Calculated properties

Q: What does r²SCAN+rVV10 give for rhombohedral TaCu$_{3}$Te$_{3}$S (space group R3m)?
A: The electric field gradient V$_{zz}$ at Cu is -1.75 ×10²¹ V/m², the copper electric field gradient (EFG) asymmetry parameter is 0.10, the size of the Cu NMR quadrupolar coupling C$_{Q}$ is 9.31 MHz, the highest pure quadrupole resonance frequency of copper is 4.66 MHz, the electric field gradient V$_{zz}$ at Ta is -6.05 ×10²¹ V/m² and the tantalum electric field gradient (EFG) asymmetry parameter is 0.00.

Q: What does r2SCAN give for tetragonal Mg$_{4}$Y (space group I4/m)?
A: The electric field gradient V$_{zz}$ at Y is -2.09 ×10²¹ V/m², the yttrium electric field gradient (EFG) asymmetry parameter is 0.00, the electric field gradient V$_{zz}$ at Mg is 0.33 ×10²¹ V/m², the magnesium electric field gradient (EFG) asymmetry parameter is 0.56, the size of the Mg NMR quadrupolar coupling C$_{Q}$ is 1.57 MHz and the highest pure quadrupole resonance frequency of magnesium is 0.448 MHz.

Q: What does r²SCAN+rVV10 give for triclinic C$_{8}$H$_{18}$BrNO$_{2}$SZn (space group P-1)?
A: The electric field gradient V$_{zz}$ at N is -8.85 ×10²¹ V/m², the nitrogen electric field gradient (EFG) asymmetry parameter is 0.05, the size of the N NMR quadrupolar coupling C$_{Q}$ is 4.37 MHz, the highest pure quadrupole resonance frequency of nitrogen is 3.33 MHz, the electric field gradient V$_{zz}$ at Zn is -8.16 ×10²¹ V/m² and the zinc electric field gradient (EFG) asymmetry parameter is 0.49.

Task: estimate the r²SCAN+U result for triclinic NbFeLi$_{4}$Te$_{2}$O$_{12}$ (space group P1).
Answer: electric field gradient V$_{zz}$ at Fe 1.78 ×10²¹ V/m², iron electric field gradient (EFG) asymmetry parameter 0.31, electric field gradient V$_{zz}$ at Nb -2.20 ×10²¹ V/m², niobium electric field gradient (EFG) asymmetry parameter 0.61, size of the Nb NMR quadrupolar coupling C$_{Q}$ 17.1 MHz and highest pure quadrupole resonance frequency of niobium 2.75 MHz

Task: estimate the r2SCAN result for CaFe2In9 (space group P6/mmm).
Answer: electric field gradient V$_{zz}$ at Ca -0.61 ×10²¹ V/m², calcium electric field gradient (EFG) asymmetry parameter 0.55, size of the Ca NMR quadrupolar coupling C$_{Q}$ 0.602 MHz, highest pure quadrupole resonance frequency of calcium 0.125 MHz, electric field gradient V$_{zz}$ at Fe 4.42 ×10²¹ V/m² and iron electric field gradient (EFG) asymmetry parameter 0.25

Q: What does r2SCAN give for tetragonal In$_{6}$Ni$_{4}$La (space group I-42m)?
A: The electric field gradient V$_{zz}$ at La is 11.3 ×10²¹ V/m², the lanthanum electric field gradient (EFG) asymmetry parameter is 0.00, the size of the La NMR quadrupolar coupling C$_{Q}$ is 56.1 MHz, the highest pure quadrupole resonance frequency of lanthanum is 12.0 MHz, the electric field gradient V$_{zz}$ at Ni is -2.01 ×10²¹ V/m² and the nickel electric field gradient (EFG) asymmetry parameter is 0.83.

Q: What does r2SCAN give for monoclinic AlHg$_{2}$NaF$_{8}$ (space group C2/m)?
A: The electric field gradient V$_{zz}$ at Na is -1.86 ×10²¹ V/m², the sodium electric field gradient (EFG) asymmetry parameter is 0.92, the size of the Na NMR quadrupolar coupling C$_{Q}$ is 4.69 MHz, the highest pure quadrupole resonance frequency of sodium is 2.65 MHz, the electric field gradient V$_{zz}$ at Al is 1.28 ×10²¹ V/m² and the aluminum electric field gradient (EFG) asymmetry parameter is 0.56.

Task: estimate the r2SCAN result for AgSn<sub>2</sub>GeSe<sub>4</sub> (space group P2/m).
Answer: electric field gradient V$_{zz}$ at Ag 0.76 ×10²¹ V/m², silver electric field gradient (EFG) asymmetry parameter 0.24, electric field gradient V$_{zz}$ at Ge -0.70 ×10²¹ V/m², germanium electric field gradient (EFG) asymmetry parameter 0.11, size of the Ge NMR quadrupolar coupling C$_{Q}$ 3.34 MHz and highest pure quadrupole resonance frequency of germanium 0.556 MHz

Task: estimate the r2SCAN result for orthorhombic Pt$_{2}$YLa (space group Amm2).
Answer: electric field gradient V$_{zz}$ at La -2.37 ×10²¹ V/m², size of the La NMR quadrupolar coupling C$_{Q}$ 11.8 MHz, highest pure quadrupole resonance frequency of lanthanum 2.53 MHz, electric field gradient V$_{zz}$ at Y 1.35 ×10²¹ V/m² and yttrium electric field gradient (EFG) asymmetry parameter 0.81

Task: estimate the r²SCAN+rVV10 result for monoclinic C$_{16}$H$_{17}$NO (space group Pc).
Answer: electric field gradient V$_{zz}$ at O -15.2 ×10²¹ V/m², oxygen electric field gradient (EFG) asymmetry parameter 0.30, size of the O NMR quadrupolar coupling C$_{Q}$ 9.42 MHz, highest pure quadrupole resonance frequency of oxygen 2.78 MHz, electric field gradient V$_{zz}$ at N -7.09 ×10²¹ V/m² and nitrogen electric field gradient (EFG) asymmetry parameter 0.37

Task: estimate the r2SCAN result for monoclinic SrVO$_{6}$P (space group P2$_{1}$/c).
Answer: electric field gradient V$_{zz}$ at Sr -4.75 ×10²¹ V/m², strontium electric field gradient (EFG) asymmetry parameter 0.19, size of the Sr NMR quadrupolar coupling C$_{Q}$ 35.0 MHz, highest pure quadrupole resonance frequency of strontium 5.81 MHz, electric field gradient V$_{zz}$ at V -7.11 ×10²¹ V/m² and vanadium electric field gradient (EFG) asymmetry parameter 0.50

Task: estimate the r²SCAN+rVV10 result for monoclinic Ti$_{2}$K$_{5}$S$_{6}$ (space group C2/c).
Answer: electric field gradient V$_{zz}$ at Ti -2.35 ×10²¹ V/m², titanium electric field gradient (EFG) asymmetry parameter 0.39, size of the Ti NMR quadrupolar coupling C$_{Q}$ 14.0 MHz and highest pure quadrupole resonance frequency of titanium 2.96 MHz